Computed values

LiBC in P63/mmc by r²SCAN+rVV10 => magnetic moment 0.00 μB per formula unit